Task: estimate the r²SCAN shifted to the HSE06 gap + spin-orbit coupling result for PbSrRb2Cl6 (space group P2_1/c).
Answer: refractive index at long wavelengths 1.73, electronic permittivity 3.00, refractive index at 589 nm 1.77, birefringence at long wavelengths 0.008, birefringence at 589 nm 0.009 and Abbe number 26

Task: estimate the r²SCAN shifted to the HSE06 gap result for InB5O8(OH)2 (space group C2).
Answer: refractive index at long wavelengths 1.68, electronic permittivity 2.83, refractive index at 589 nm 1.69, birefringence at long wavelengths 0.045, birefringence at 589 nm 0.046 and Abbe number 89